{"compound": "Zn2TeS", "space_group": "P4/mmm", "method": "GGA-PBE", "unit cell volume [Å³]": 81.84, "number of formula units Z": 1}
{"compound": "TaAs", "space_group": "I41md", "method": "PET-OMAD-S (machine-learned potential)", "unit-cell volume [Å³]": 136.6, "number of formula units Z": 4}
{"compound": "GeSiO4", "space_group": "Imm2", "method": "rigid-ion Morse (force field)", "unit cell volume [Å³]": 469.6, "number of formula units Z": 4}
{"compound": "2H delafossite YCuO2", "method": "AM05", "unit cell volume [Å³]": 121.1, "number of formula units Z": 2}
{"compound": "V3Mn2Pd", "space_group": "P4/mmm", "method": "PET-OMat-S (machine-learned potential)", "cell volume (Z = 1) [Å³]": 76.71, "volume per atom [Å³]": 12.79}
{"compound": "K2NiF6", "space_group": "Fm-3m", "method": "GGA-PBEsol", "cell volume [Å³]": 524.8, "number of formula units Z": 4}
{"compound": "C", "space_group": "Fd-3m", "method": "revTPSS", "volume of the conventional unit cell (8 atoms) [Å³]": 45.21}
{"compound": "Na3BrI2", "space_group": "Imm2", "method": "MS-PBEl", "volume of the unit cell [Å³]": 523.2, "number of atoms in the cell": 12, "volume per atom [Å³]": 43.60}
{"compound": "Zr3C2", "space_group": "P-3m1", "method": "vdW-DF3-opt2", "conventional cell volume (Z = 1) [Å³]": 77.29, "volume per atom [Å³]": 15.46}
{"compound": "Cs2BaVBr6", "space_group": "P21/c", "method": "GGA-PBE", "unit cell volume (20 atoms) [Å³]": 770.0}
{"compound": "K2NiCl6", "space_group": "Fm-3m", "method": "GGA-PBE", "unit cell volume [Å³]": 943.2, "number of formula units Z": 4}
{"compound": "Ta2Se", "space_group": "P4/nmm", "method": "PBE+D3(BJ)", "unit-cell volume [Å³]": 109.1, "number of formula units Z": 2}